1. Rb3AuCl2 (space group Immm, No. 71): DD-r²SCANH calculated band-gap energy 5.2 eV
2. CsAuSe2S (space group C2/c, No. 15), (001) face, 14.1 Å thick layer: sX-LDA calculated E_g^dir 2.257 eV
3. Hf2Ni2AlSb (space group I-42d, No. 122): r²SCAN modulus of rigidity 87.5 GPa, elastic modulus 217 GPa, negative ratio of transverse to axial strain 0.24, theoretical density 9.66 g/cc, bulk modulus 139 GPa, universal elastic anisotropy index 0.02
4. Zr3Fe2Zn3 (space group P-62m): r²SCAN electric field gradient V_zz at Zr 9.19 ×10²¹ V/m², EFG asymmetry parameter η at the Zr site 0.05, magnitude of e²qQ/h at the Zr site 39.1 MHz, highest zero-field quadrupole resonance frequency of the Zr nuclei 11.7 MHz, electric field gradient V_zz at Fe 0.69 ×10²¹ V/m², EFG asymmetry parameter η at the Fe site 0.00
5. TiV2Se4 (space group C2/m, No. 12), T/K = 600: r²SCAN phononic part of the thermal conductivity 2.9 W/(m K), isotopically pure κ_ph 2.9 W/(m K), phonon thermal conductivity κ_ph in grains of size 100 nm 2.3 W/(m K), thermal diffusivity due to phonons 1.4 mm²/s, volumetric heat capacity at constant volume 2.06 MJ/(m³ K), C_v-weighted anharmonic phonon linewidth as % of frequency 2.7
6. W2Mn3Si (space group R-3m): r²SCAN absolute local spin moment on Mn including SOC 1.93 μ_B
7. Ca2Zr3O8 (space group C2/m, No. 12): r²SCAN largest ω_LO among the polar modes 687 cm^-1
8. FeCo2Pt (space group P4/mmm, No. 123): HISS (remark: doubtful: it relaxed to a cell whose proportions differ from the given one's by over 8%) net magnetic moment μ 1.9 μB/atom
9. InNpI6 (space group C2): r²SCAN+rVV10 in-plane conduction-band effective mass 1.6 mₑ, DOS effective mass m_d* of the conduction band 2.5 mₑ, conduction band effective density of states N_c at 300 K 1e+20 per cm³, ΔE to next CB (same spin) 0.02 eV, m_h* 17 mₑ, in-plane effective mass of holes 21 mₑ
10. Ti2HgCl4 (space group C2/m): rVV10 bulk modulus K 21 GPa
11. La2TiPd4Sb3 (space group P-4m2, No. 115): r²SCAN La 5d contribution to N(E_F) in states per eV per La atom 0.53, La 4f contribution to N(E_F) in states per eV per La atom 0.086, Ti 3d contribution to N(E_F) in states per eV per Ti atom 0.88, Pd 4d contribution to N(E_F) in states per eV per Pd atom 0.20, Sb 5s contribution to N(E_F) in states per eV per Sb atom 0.015, Sb 5p contribution to N(E_F) in states per eV per Sb atom 0.27
12. Ca3Sn2Cu2As4 (space group P-3m1, No. 164): HSE06 lowest optical phonon frequency at Γ (imaginary shown as negative) 31.74 cm^-1
13. Ca2Rh4Sn3Ge (space group P-4m2, No. 115): r²SCAN interband contribution to ε_2 at 0.5 eV 96, interband contribution to ε_2 at 0.75 eV 47, interband contribution to ε_2 at 1 eV 39, interband contribution to ε_2 at 1.25 eV 27, interband contribution to ε_2 at 1.5 eV 23, interband contribution to ε_2 at 2 eV 11
14. Zr2NiIr (space group P21/m, No. 11), 193Ir nuclear gamma resonance (NGR) spectrum: r²SCAN Ir isomer shift relative to Ir metal 2.49 mm/s
15. MoGe3P5 (space group P-1, No. 2): r²SCAN+rVV10 theoretical density 4.79 g/cc, energy above the lowest-energy combination of other phases 83 meV per atom, cohesive energy E_c 4.14 eV atom⁻¹, DOS at E_F 0.04 per eV per atom
16. NiAsO4 (space group I41md): r²SCAN+U vibrational free energy at 50 K 79 meV per atom, vibrational free energy at 100 K 79 meV per atom, vibrational free energy at 200 K 73 meV per atom, vibrational free energy at 298 K 61 meV per atom, vibrational free energy at 600 K -9 meV per atom, vibrational free energy at 1000 K -155 meV per atom